DFT results

Q: What does DFT (r2SCAN) give for FeMnW (space group Imma)?
A: The energy above hull is 142 meV/atom, the cohesive energy is 5.15 eV/atom, the states at Fermi level is 0.87 per eV per atom, the unenhanced Sommerfeld coefficient is 6.18 mJ/(mol K²), the density is 12.75 g/cm³ and the formation energy with spin-orbit coupling is 0.147 eV/atom.

Q: What does DFT (r2SCAN) give for Ni12Fe3Ta (space group P4/mmm)?
A: The energy above hull is 20 meV/atom, the cohesive energy is 5.02 eV/atom, the states at Fermi level is 0.55 per eV per atom, the unenhanced Sommerfeld coefficient is 20.6 mJ/(mol K²), the density is 9.79 g/cm³ and the formation energy with spin-orbit coupling is -0.164 eV/atom.

Q: What does DFT (r2SCAN) give for IrMnSrP2 (space group I-4m2)?
A: The energy above hull is 98 meV/atom, the cohesive energy is 4.70 eV/atom, the states at Fermi level is 0.28 per eV per atom, the unenhanced Sommerfeld coefficient is 3.30 mJ/(mol K²), the density is 7.10 g/cm³ and the formation energy with spin-orbit coupling is -0.911 eV/atom.

Task: estimate the DFT (r2SCAN) result for PdBa2O2F2 (space group I4/mmm).
Answer: energy above hull 66 meV/atom, cohesive energy 5.00 eV/atom, states at Fermi level 0.36 per eV per atom, unenhanced Sommerfeld coefficient 5.88 mJ/(mol K²) and density 6.18 g/cm³

Q: What does DFT (r2SCAN) give for Mg3Y5 (space group P4/mmm)?
A: The energy above hull is 9 meV/atom, the cohesive energy is 3.29 eV/atom, the states at Fermi level is 0.87 per eV per atom, the unenhanced Sommerfeld coefficient is 16.32 mJ/(mol K²) and the density is 3.65 g/cm³.

Task: estimate the r2SCAN+U result for YPu3O8 (space group R-3m).
Answer: energy above hull 29 meV/atom, states at Fermi level 0.28 per eV per atom, unenhanced Sommerfeld coefficient 8.0 mJ/(mol K²), density 10.16 g/cm³ and states at Fermi level with spin-orbit coupling 0.28 per eV per atom

Task: estimate the DFT (r2SCAN) result for Y3Cu2Ag3 (space group P-62m).
Answer: energy above hull 40 meV/atom, cohesive energy 3.85 eV/atom, states at Fermi level 0.59 per eV per atom, unenhanced Sommerfeld coefficient 11.20 mJ/(mol K²) and density 7.07 g/cm³

Task: estimate the DFT (r2SCAN) result for TaNiAu (space group Imm2).
Answer: energy above hull 56 meV/atom, cohesive energy 5.50 eV/atom, states at Fermi level 0.52 per eV per atom, unenhanced Sommerfeld coefficient 3.72 mJ/(mol K²), density 16.08 g/cm³ and formation energy with spin-orbit coupling -0.189 eV/atom

Q: What does DFT (r2SCAN) give for Au2Ba6N (space group P2_1/c)?
A: The energy above hull is 17 meV/atom, the cohesive energy is 3.20 eV/atom, the states at Fermi level is 0.73 per eV per atom, the unenhanced Sommerfeld coefficient is 15.48 mJ/(mol K²), the density is 5.83 g/cm³ and the formation energy with spin-orbit coupling is -0.556 eV/atom.

Task: estimate the DFT (r2SCAN) result for Al6GaAg5 (space group C2/m).
Answer: energy above hull 42 meV/atom, cohesive energy 3.22 eV/atom, states at Fermi level 0.28 per eV per atom, unenhanced Sommerfeld coefficient 7.8 mJ/(mol K²) and density 6.46 g/cm³

Q: What does DFT (r2SCAN) give for In2Ag2Ca (space group C2/m)?
A: The energy above hull is 71 meV/atom, the cohesive energy is 2.81 eV/atom, the states at Fermi level is 0.44 per eV per atom, the unenhanced Sommerfeld coefficient is 5.15 mJ/(mol K²) and the density is 6.62 g/cm³.

Q: What does DFT (r2SCAN) give for Ga2CuTi (space group P4/mmm)?
A: The energy above hull is 0.0 meV/atom, the cohesive energy is 3.96 eV/atom, the states at Fermi level is 0.38 per eV per atom, the unenhanced Sommerfeld coefficient is 3.60 mJ/(mol K²) and the density is 7.31 g/cm³.